Simulation summary

Crystal & Symmetry & Case & Functional & Remark & Result \\
\hline
Cr3Si-type V$_{3}$Ge & - & applied [110]–[001] shear of +3.6% & DFT-r2SCAN & - & density of states within about 0.2 eV of the Fermi level 1.357 states/eV per atom; energy relative to the unstrained cell 2.431 meV/atom; shear stress 1.922 GPa \\
Pb$_{2}$HgSTe$_{2}$ & P$\bar{3}$m1 & - & DFT-r2SCAN & - & density of states within about 0.2 eV of the Fermi level 0.094 states/eV per atom \\
LaOSe$_2$Te & P4/nmm, no. 129 & (001) in-plane biaxial strain of +1.5% & DFT-r2SCAN & - & density of states within about 0.2 eV of the Fermi level 0.164 states/eV per atom; mean in-plane stress, positive in tension 2.452 GPa \\
Sr$_{2}$Ti$_{2}$O$_{5}$ & Pmmm & - & DFT-r2SCAN & - & density of states within about 0.2 eV of the Fermi level 0.343 states/eV per atom \\
TiFeB$_{2}$ & Amm2 & - & optB88-vdW & - & density of states within about 0.2 eV of the Fermi level 0.471 states/eV per atom; mean Fermi velocity 2.645 10⁵ m/s; spin polarisation near the Fermi level 21.65 %; largest spin moment on one atom 1.611 μB \\
BaZn(11$\bar{2}$0) surface & P6$_{3}$/mmc & film 11.5 angstroms in thickness & r2SCAN+SOC & - & density of states within about 0.2 eV of the Fermi level 0.834 states/eV per atom \\
ZrTaAg & P4/nmm & - & DFT-HSE06 & - & density of states within about 0.2 eV of the Fermi level 0.676 states/eV per atom \\
ordered Ge$_{0.5}$SiSn$_{0.5}$C & P3m1 & applied [1$\bar{1}$00]–[11$\bar{2}$0] shear of +1.8% & DFT-HSE06 & - & density of states within about 0.2 eV of the Fermi level 0.095 states/eV per atom \\
Sr$_{3}$Rh$_{4}$Zn$_{2}$ & - & (001) slab, ca. 8 Å thick, in the ordered crystal's own setting, outermost Rh sites occupied by Ir & MS0 & doubtful & density of states within about 0.2 eV of the Fermi level 0.804 states/eV per atom \\
Ni$_{7}$Au$_{2}$ & P$\bar{6}$2m & - & WC & - & density of states within about 0.2 eV of the Fermi level 1.888 states/eV per atom; spin polarisation near the Fermi level -79.99 %; largest spin moment on one atom 0.774 μB \\
SrZn$_{3}$Ga & I4mm & +0.75% (110) biaxial strain & DFT-PBEsol & - & density of states within about 0.2 eV of the Fermi level 0.453 states/eV per atom; energy relative to the unstrained cell 0.504 meV/atom; mean in-plane stress, positive in tension 0.739 GPa \\
YW$_{2}$Si$_{2}$C & P4/mmm & - & DFT-PBEsol & - & density of states within about 0.2 eV of the Fermi level 0.425 states/eV per atom; shear modulus (Hill average) 97.71 GPa; Young's modulus (Hill average) 252.3 GPa; elastic constant C11 469.6 GPa; elastic constant C12 80.23 GPa; elastic constant C13 104.1 GPa \\